GGA-PBEsol predicts that HgZn3STe3 (space group P3m1) has a volume of the unit cell (8 atoms) of 217.6 Å³.
rev-vdW-DF2 gives SrMg3SiN4 (space group I41/a) a volume of the unit cell (144 atoms) of 1814 Å³.
r²SCAN predicts that Chevrel phase LiMo6Se8 (space group R-3) has a cell volume V (hexagonal axes, 45 atoms) of 941.0 Å³.
r²SCAN-L gives AlLa (space group Pm-3m) a unit cell volume of 54.68 Å³ and a number of atoms in the cell of 2.
LDA gives YSH (space group P63/mmc) a unit cell volume (Z = 2) of 85.51 Å³ and a volume per atom of 14.25 Å³.
r²SCAN predicts that Y2B2O (space group R-3m) has a cell volume V (hexagonal axes, Z = 3) of 192.8 Å³.
GGA-PBEsol predicts that Ta5Cu (space group P4/mmm) has a unit cell volume of 99.88 Å³, a number of atoms in the cell of 6 and a volume per atom of 16.65 Å³.
r²SCAN gives batisite (Na2BaTi2Si4O14) (space group Ima2) a volume of the unit cell (Z = 4) of 1174 Å³ and a volume per atom of 12.76 Å³.
GGA-PBE gives LiCuS (space group P4/nmm) a unit cell volume of 87.94 Å³, a number of formula units Z of 2 and a volume per atom of 14.66 Å³.
EAM (force field) gives C14 Fe2W a volume of the unit cell (Z = 4) of 153.6 Å³.
r²SCAN predicts that Cs2AgNbS4 (space group Fddd) has a cell volume V (64 atoms) of 2123 Å³.
LDA predicts that NaTaO3 (space group R3c) has a unit-cell volume (hexagonal axes, Z = 6) of 346.2 Å³.
r²SCAN gives U4Ir7Ge6 (space group Im-3m) a unit-cell volume of 598.1 Å³ and a number of formula units Z of 2.
r²SCAN-L gives zinc-blende AlAs (space group F-43m) a unit-cell volume (Z = 4) of 183.3 Å³.
LAK gives VMoP2 (space group P-3m1) a volume of the conventional unit cell of 56.39 Å³ and a number of formula units Z of 1.
HSE06 predicts that Ra2BiSbO6 (space group Fm-3m) has a volume of the unit cell (40 atoms) of 644.0 Å³.
GGA-PBEsol predicts that Cs2GeF6 (space group Fm-3m) has a cell volume of 711.2 Å³ and a number of atoms in the cell of 36.
SevenNet-l3i5 (machine-learned potential) predicts that In2FeCo9N3 (space group P-3m1) has a volume of the unit cell of 167.2 Å³ and a number of atoms in the cell of 15.
MACE-MPA-0 (machine-learned potential) gives Ga4SnO8 (space group C2/m) a cell volume V (Z = 2) of 312.8 Å³.
r²SCAN gives SnSi7 (space group R3m) a unit-cell volume (hexagonal axes) of 521.9 Å³ and a number of formula units Z of 3.
r²SCAN predicts that Ta3Ge4Si2 (space group C222) has a unit cell volume (18 atoms) of 278.7 Å³.
r²SCAN predicts that Sn2C11Si (space group R3m) has a unit cell volume (hexagonal axes) of 378.3 Å³ and a number of formula units Z of 3.
MACE-MPA-0 (machine-learned potential) predicts that Ba2BiSbO2Te3 (space group Cm) has a cell volume V of 556.3 Å³ and a number of atoms in the cell of 18.
MACE-MPA-0 (machine-learned potential) gives B2 CuPd (space group Pm-3m) a volume of the conventional unit cell of 27.62 Å³ and a number of formula units Z of 1.